Computed values

| formula | space group | method | phonon contribution to the Helmholtz free energy (T = 50 K) [meV per atom] | phonon contribution to the Helmholtz free energy (T = 100 K) [meV per atom] | phonon contribution to the Helmholtz free energy (T = 200 K) [meV per atom] | phonon contribution to the Helmholtz free energy (T = 298 K) [meV per atom] | phonon contribution to the Helmholtz free energy (T = 600 K) [meV per atom] | phonon contribution to the Helmholtz free energy (T = 1000 K) [meV per atom] |
|---|---|---|---|---|---|---|---|---|
| C15b Laves phase MgCu₄Sn | - | r2SCAN meta-GGA | 29 | 25 | 5 | -27 | -165 | -409 |
| Ag2 Si1 Te3 | Cc | r²SCAN+rVV10 | 22 | 13 | -17 | -58 | -228 | -514 |
| F4 Ge1 Mg1 | C2 | r²SCAN+rVV10 | 52 | 49 | 36 | 14 | -91 | -287 |
| AsOF3 | P1 | r²SCAN+rVV10 | 71 | 68 | 56 | 38 | -55 | -231 |